According to r²SCAN+rVV10, Na2BaAs4 (space group C2/c) has an average partial charge on sodium by Bader partitioning of 0.83 e, an average partial charge on barium by Bader partitioning of 1.33 e and an average partial charge on arsenic by Bader partitioning of -0.75 e. At the DFT (r2SCAN) level, Au7Zn3Ga (space group C2/m) shows an average partial charge on gold by Bader partitioning of -0.38 e, an average partial charge on zinc by Bader partitioning of 0.65 e and an average partial charge on gallium by Bader partitioning of 0.71 e. According to r²SCAN+rVV10, FeTaNb2Se10 (space group Pm) has an average partial charge on iron by Bader partitioning of 0.75 e, an average partial charge on tantalum by Bader partitioning of 1.74 e, an average partial charge on niobium by Bader partitioning of 1.65 e and an average partial charge on selenium by Bader partitioning of -0.58 e. At the DFT (r2SCAN) level, Er11In6Ge4 (space group I4/mmm) shows an average partial charge on erbium by Bader partitioning of 1.45 e, an average partial charge on indium by Bader partitioning of -1.28 e and an average partial charge on germanium by Bader partitioning of -2.07 e. At the DFT (r2SCAN) level, Bi6ZnO4(AsO4)4 (space group P1) shows an average partial charge on bismuth by Bader partitioning of 2.03 e, an average partial charge on zinc by Bader partitioning of 1.41 e, an average partial charge on arsenic by Bader partitioning of 2.81 e and an average partial charge on oxygen by Bader partitioning of -1.24 e. At the DFT (r2SCAN) level, V6CoAs (space group Pm-3) shows an average partial charge on vanadium by Bader partitioning of 0.49 e, an average partial charge on cobalt by Bader partitioning of -1.38 e and an average partial charge on arsenic by Bader partitioning of -1.53 e. According to DFT (r2SCAN), Y2PtAl (space group P21/m) has an average partial charge on yttrium by Bader partitioning of 1.60 e, an average partial charge on platinum by Bader partitioning of -2.83 e and an average partial charge on aluminum by Bader partitioning of -0.37 e. At the DFT (r2SCAN) level, Ru2AlSn (space group Fm-3m) shows an average partial charge on ruthenium by Bader partitioning of -1.31 e, an average partial charge on aluminum by Bader partitioning of 1.96 e and an average partial charge on tin by Bader partitioning of 0.67 e. At the DFT (r2SCAN) level, Ca2PtZn5 (space group Cmcm) shows an average partial charge on calcium by Bader partitioning of 1.41 e, an average partial charge on platinum by Bader partitioning of -1.51 e and an average partial charge on zinc by Bader partitioning of -0.26 e. According to DFT (r2SCAN), Sr6Ag5Sn (space group Cmmm) has an average partial charge on strontium by Bader partitioning of 1.30 e, an average partial charge on silver by Bader partitioning of -1.21 e and an average partial charge on tin by Bader partitioning of -1.79 e. According to DFT (r2SCAN), Ca2LaGeS4Cl3 (space group Cmc21) has an average partial charge on calcium by Bader partitioning of 1.58 e, an average partial charge on lanthanum by Bader partitioning of 2.05 e, an average partial charge on germanium by Bader partitioning of 1.45 e, an average partial charge on sulfur by Bader partitioning of -1.07 e and an average partial charge on chlorine by Bader partitioning of -0.79 e. According to DFT (r2SCAN), TiCo3B2 (space group P6/mmm) has an average partial charge on titanium by Bader partitioning of 1.52 e, an average partial charge on cobalt by Bader partitioning of -0.26 e and an average partial charge on boron by Bader partitioning of -0.37 e. According to DFT (r2SCAN), Cu3InTiSe4 (space group P21/m) has an average partial charge on copper by Bader partitioning of 0.35 e, an average partial charge on indium by Bader partitioning of 0.71 e, an average partial charge on titanium by Bader partitioning of 1.60 e and an average partial charge on selenium by Bader partitioning of -0.84 e. At the DFT (r2SCAN) level, Sc5Ru6Sn (space group Cmmm) shows an average partial charge on scandium by Bader partitioning of 1.50 e, an average partial charge on ruthenium by Bader partitioning of -1.30 e and an average partial charge on tin by Bader partitioning of 0.29 e. According to DFT (r2SCAN), Sc4TiGa5 (space group P4/mmm) has an average partial charge on scandium by Bader partitioning of 1.37 e, an average partial charge on titanium by Bader partitioning of 0.99 e and an average partial charge on gallium by Bader partitioning of -1.29 e. At the DFT (r2SCAN) level, Ru3Ge7 (space group Im-3m) shows an average partial charge on ruthenium by Bader partitioning of -0.57 e and an average partial charge on germanium by Bader partitioning of 0.24 e. According to r²SCAN+rVV10, CsCmS2 (space group R-3m) has an average partial charge on cesium by Bader partitioning of 0.78 e, a ⟨q_Bader⟩(Cm) of 1.86 e and an average partial charge on sulfur by Bader partitioning of -1.32 e. According to DFT (r2SCAN), KCeBe2H8 (space group R-3m) has an average partial charge on potassium by Bader partitioning of 0.84 e, an average partial charge on cerium by Bader partitioning of 1.95 e, an average partial charge on beryllium by Bader partitioning of 1.62 e and an average partial charge on hydrogen by Bader partitioning of -0.75 e. According to r²SCAN+U, NaAgCuF6 (space group P42nm) has an average partial charge on sodium by Bader partitioning of 0.91 e, an average partial charge on silver by Bader partitioning of 1.35 e, an average partial charge on copper by Bader partitioning of 1.74 e and an average partial charge on fluorine by Bader partitioning of -0.67 e. According to DFT (r2SCAN), ScZr3O (space group Pm-3m) has an average partial charge on scandium by Bader partitioning of 1.20 e, an average partial charge on zirconium by Bader partitioning of 0.12 e and an average partial charge on oxygen by Bader partitioning of -1.57 e. According to DFT (r2SCAN), Cs2Li3GaS4 (space group Ibam) has an average partial charge on cesium by Bader partitioning of 0.81 e, an average partial charge on lithium by Bader partitioning of 0.88 e, an average partial charge on gallium by Bader partitioning of 1.26 e and an average partial charge on sulfur by Bader partitioning of -1.38 e. According to DFT (r2SCAN), Y4SiAsSe2 (space group P2/m) has an average partial charge on yttrium by Bader partitioning of 1.77 e, an average partial charge on silicon by Bader partitioning of -2.15 e, an average partial charge on arsenic by Bader partitioning of -1.92 e and an average partial charge on selenium by Bader partitioning of -1.50 e. At the r²SCAN+U level, KNiP3O9 (space group R3) shows an average partial charge on potassium by Bader partitioning of 0.91 e, an average partial charge on nickel by Bader partitioning of 1.46 e, an average partial charge on phosphorus by Bader partitioning of 3.86 e and an average partial charge on oxygen by Bader partitioning of -1.55 e. According to r²SCAN+rVV10, SrSe2 (space group I4/mcm) has an average partial charge on strontium by Bader partitioning of 1.50 e and an average partial charge on selenium by Bader partitioning of -0.75 e.